DFT results

With PET-MAD-S 1.6+D3(BJ) (machine-learned potential), we obtain for a nanosheet of ordered GaTe0.5Se0.5 in No. 186 (2 ML) an energy of cleavage of 0.31 J/m2.